{"formula": "K3BAsP", "sg": "Cc", "xc": "WC", "volume of the conventional unit cell [Å³]": 698.6, "number of atoms in the cell": 24, "volume per atom [Å³]": 29.11}
{"formula": "Zn3Mo6GeN2", "sg": "#155", "xc": "r2SCAN", "volume of the unit cell (hexagonal axes, 72 atoms) [Å³]": 937.4}
{"formula": "Zn4SnTe2Se3", "sg": "#8", "xc": "PET-OMAD-S (machine-learned potential)", "unit cell volume [Å³]": 525.0, "number of formula units Z": 2, "volume per atom [Å³]": 26.25}
{"formula": "Ag2Rh5Mn", "sg": "#139", "xc": "MACE-MPA-0 (machine-learned potential)", "remark": "not the ground state", "unit cell volume (16 atoms) [Å³]": 239.5, "volume per atom [Å³]": 14.97}
{"formula": "Co3LuB2", "sg": "#191", "xc": "PBE", "unit cell volume (Z = 1) [Å³]": 63.84, "volume per atom [Å³]": 10.64}
{"formula": "ordered Sn0.5Ge0.5O2", "sg": "#47", "xc": "r²SCAN+D3(BJ)-ATM", "unit-cell volume [Å³]": 128.5, "number of atoms in the cell": 12, "volume per atom [Å³]": 10.71}
{"formula": "Al3NbTi2", "sg": "#65", "xc": "PBEsol", "unit cell volume [Å³]": 191.1, "number of atoms in the cell": 12}
{"formula": "KTaO3", "sg": "Cmmm", "xc": "BEEF-vdW", "cell volume [Å³]": 278.1, "number of formula units Z": 4}
{"formula": "LaAlO3", "sg": "Imma", "xc": "PET-OMat-S (machine-learned potential)", "cell volume [Å³]": 222.8, "number of atoms in the cell": 20, "volume per atom [Å³]": 11.14}
{"formula": "Nb2TiC2", "sg": "#166", "xc": "r2SCAN", "cell volume V (hexagonal axes, Z = 3) [Å³]": 187.9, "volume per atom [Å³]": 12.53}
{"formula": "Ag2TaTi", "sg": "#10", "xc": "PET-OMat-S (machine-learned potential)", "unit cell volume [Å³]": 70.00, "number of atoms in the cell": 4}
{"formula": "chalcopyrite SnZnSb2", "xc": "LDA", "unit-cell volume [Å³]": 481.1, "number of atoms in the cell": 16}